* YCaON (#123): DFT-r2SCAN absolute value of eQV_zz/h at the nitrogen nucleus 0.279 MHz, position of the highest-frequency peak in the nitrogen NQR spectrum 0.210 MHz
* Ir<sub>3</sub>MnCa<sub>2</sub>Ge<sub>4</sub> (#115): DFT-r2SCAN absolute value of eQV_zz/h at the manganese nucleus 19.3 MHz, position of the highest-frequency peak in the manganese NQR spectrum 5.75 MHz
* Be4B6O12S (I-43m): DFT-r2SCAN absolute value of eQV_zz/h at the boron nucleus 0.022 MHz, position of the highest-frequency peak in the boron NQR spectrum 0.011 MHz, V<sub>zz</sub>(O) -10.5 ×10²¹ V/m², η of the EFG at O 0.53, absolute value of eQV_zz/h at the oxygen nucleus 6.49 MHz, position of the highest-frequency peak in the oxygen NQR spectrum 1.86 MHz
* MnAl<sub>2</sub>Sb<sub>2</sub>P<sub>6</sub>O<sub>24</sub> (#148): r2SCAN+U absolute value of eQV_zz/h at the aluminum nucleus 0.265 MHz, position of the highest-frequency peak in the aluminum NQR spectrum 0.079 MHz, V<sub>zz</sub>(Sb) 1.90 ×10²¹ V/m², η of the EFG at Sb 0.00, absolute value of eQV_zz/h at the antimony nucleus 25.0 MHz, position of the highest-frequency peak in the antimony NQR spectrum 7.50 MHz